First-principles data

We ran PBEsol, with HSE06's band energies on Y2O2Se (P-3m1) and found that its acoustic phonons' share of the electrons' resistance, to the nearest 5% is 0.00 %, its momentum relaxation time of electrons is 19 fs, its electron mobility from full matrix elements, along the best axis is 53 cm²/(V s), its size of the Seebeck coefficient with 10¹⁸ electrons per cm³, by that model is 440 μV/K, its electrons' density-of-states mass on HSE06's bands is 1.00 mₑ and its acoustic phonons' share of the holes' resistance, to the nearest 5% is 10 %.